DFT-PBE run on La2YSe3Cl3 (P-62m) finished: unit-cell volume (Z = 1) = 219.4 Å³
DFT-r2SCAN run on Fe3Al (triiron aluminide) (No. 194) finished: unit-cell volume (Z = 2) = 98.00 Å³
r2SCAN+SOC run on Y5ScIr3Pd3 (No. 44) finished: unit-cell volume = 479.8 Å³, number of atoms in the cell = 24, volume per atom = 19.99 Å³
DFT-HSE06 run on K2Rb2SSe (No. 99) finished: unit-cell volume = 220.9 Å³, number of formula units Z = 1
DFT-r2SCAN run on CaAg6Si2 (No. 123) finished: unit-cell volume (Z = 1) = 165.1 Å³
PET-MAD-S 1.6 (machine-learned potential) run on BaZrSe3 (barium zirconium selenide) (No. 140) finished: unit-cell volume = 569.3 Å³, number of atoms in the cell = 20
DFT-PBEsol run on kyanite (Al2SiO5) finished: unit-cell volume = 295.7 Å³, number of atoms in the cell = 32, volume per atom = 9.241 Å³
DFT-r2SCAN run on V2WFe4Ga (No. 47) (remark: doubtful) finished: unit-cell volume (Z = 1) = 103.8 Å³, volume per atom = 12.98 Å³